{"compound": "Cu3Sn with 1 of 10 Sn atoms replaced by In", "method": "DFT (r2SCAN)", "volume change on formation from the elements [%]": -9.31, "heat of formation [eV/atom]": -0.00364, "energy relative to competing phases [eV/atom]": 0.023}
{"compound": "co-substituted CuSn (Zn on 5/10 Cu sites, In on 4/10 Sn sites)", "method": "DFT (r2SCAN)", "volume change on formation from the elements [%]": -0.634, "heat of formation [eV/atom]": -0.0313, "energy relative to competing phases [eV/atom]": 0.029}
{"compound": "co-substituted Pt2Ga3 (Au on 4/8 Pt sites, Sn on 1/12 Ga sites)", "method": "DFT (r2SCAN)", "remark": "it fails the test of stability", "volume change on formation from the elements [%]": -2.02, "heat of formation [eV/atom]": -0.402, "energy relative to competing phases [eV/atom]": 0.060}
{"compound": "Ag3Sn with 4 of 18 Ag atoms replaced by Pt", "method": "DFT (r2SCAN)", "remark": "it fails the test of stability", "volume change on formation from the elements [%]": -6.32, "heat of formation [eV/atom]": -0.131, "energy relative to competing phases [eV/atom]": 0.11}
{"compound": "Au9In4", "method": "DFT (r2SCAN)", "volume change on formation from the elements [%]": -6.54, "heat of formation [kJ/mol]": -188, "energy relative to competing phases [kJ/mol]": 29, "modulus of elasticity [GPa]": 58.1, "incompressibility [GPa]": 113, "modulus of elasticity in shear [GPa]": 21}
{"compound": "co-substituted Ni3Sn4 (Cu on 3/9 Ni sites, Al on 6/12 Sn sites)", "method": "DFT (r2SCAN)", "remark": "it fails the test of stability", "volume change on formation from the elements [%]": -5.11, "heat of formation [eV/atom]": -0.241, "energy relative to competing phases [eV/atom]": 0.16}
{"compound": "Pd2Al with 2 of 8 Al atoms replaced by Sb", "method": "DFT (r2SCAN)", "volume change on formation from the elements [%]": -9.02, "heat of formation [eV/atom]": -0.738, "energy relative to competing phases [eV/atom]": 0.0046}
{"compound": "compound AuAl2", "method": "DFT (r2SCAN)", "volume change on formation from the elements [%]": 9.94, "heat of formation [kJ/mol]": -139.8, "energy relative to competing phases [kJ/mol]": -63, "modulus of elasticity [GPa]": 121, "incompressibility [GPa]": 119, "modulus of elasticity in shear [GPa]": 46}
{"compound": "Cu6Sn5 with 1 of 10 Sn atoms replaced by In", "method": "DFT (r2SCAN)", "volume change on formation from the elements [%]": -6.05, "heat of formation [eV/atom]": -0.0459, "energy relative to competing phases [eV/atom]": 0.0023}
{"compound": "PdSn3 with 1 of 8 Pd atoms replaced by Zn", "method": "DFT (r2SCAN)", "volume change on formation from the elements [%]": -4.84, "heat of formation [eV/atom]": -0.250, "energy relative to competing phases [eV/atom]": 0.026}
{"compound": "compound FeGa", "method": "DFT (r2SCAN)", "volume change on formation from the elements [%]": -14.2, "heat of formation [kJ/mol]": -19.98, "energy relative to competing phases [kJ/mol]": 2.2, "modulus of elasticity [GPa]": 140, "incompressibility [GPa]": 130, "modulus of elasticity in shear [GPa]": 53}
{"compound": "Ni3In7 with 1 of 6 Ni atoms replaced by Au", "method": "DFT (r2SCAN)", "volume change on formation from the elements [%]": -8.88, "heat of formation [eV/atom]": -0.190, "energy relative to competing phases [eV/atom]": 0.0089}